At the diffusion Monte Carlo on cohesion (with LDA's fixed nodes, against r²SCAN) level, rock-salt CaO in Fm-3m shows a diffusion Monte Carlo correction to the cohesive energy of -0.15 eV per atom. At the LDA level, Pb2SnS2Se in I4/mmm shows a frequency of the lowest Γ-point optical mode (negative values denote imaginary frequencies) of 30.62 cm^-1. According to r2SCAN, CsTlF3 in R-3 has a computed Eg^dir of 3.31 eV. According to PBEsol+DMFT at 600 K with a fixed double counting, SrTi2Sb2O in P4/mmm has a smaller of the magnetic-ion shares of the valence and conduction band edge states in DMFT, taken as 0 when no gap exists or a wide band sets it of 0.0 %. At the rSCAN level, Al4AsBi3 in P-4m2 shows a computed bandgap of 0.37 eV. According to r2SCAN, spinel CuCo2S4 has a relative width of the superconducting gap distribution on the Fermi surface (r2SCAN functional) of 15 %, a ξ_clean (r²SCAN) of 105 nm, an intrinsic London penetration depth of 95 nm, a λ⟨ω²⟩ (r2SCAN) of 430 meV² and a logarithmic moment ω_log of the Eliashberg spectral function at the r2SCAN level of 22.0 meV. At the r²SCAN+rVV10 level, NaCl-type MgSe shows a theoretical density of 4.23 g/cm³, an energy relative to competing phases of -720 meV per atom and an E_coh of 3.73 eV per atom. Measurements on it find a density of 4.21 g/cm³ (rock salt). Measurements on MgSe (phase not stated) find a cohesive energy of 662 kJ/mol (heats of formation). According to PBEsol, half-Heusler ZrCoAs has a volume of 16.0 Å³/atom. According to r²SCANh, zinc-blende GaAs ((111) plane strained biaxially by -1.5%) has a computed bandgap of 1.59 eV. As measured, unstrained GaAs (cubic, F-43m) has a band gap of 1.42 eV (direct). At the rev-vdW-DF2 level, NaAs4O6Br in P6mm shows a net magnetization of 0.00 μB/atom. At the r2SCAN level, Y2Co3Al in P63/mmc shows a largest atomic magnetic moment of 1.73 μ_B, a magnetization of 0.46 T, a magnitude of the spin polarization at the Fermi level of 56 % and an energy by which FM order is favored over the best competing order of 5 meV per magnetic atom. According to PBEsol, ScRhH in P4/mmm has a theoretical density of 7.01 g/cm³ and a DOS at the Fermi level of 0.30 per eV per atom.